{"formula": "AlGaCaSe2S2", "sg": "P2_1", "xc": "PBEsol", "volume of the unit cell [Å³]": 336.6, "number of formula units Z": 2}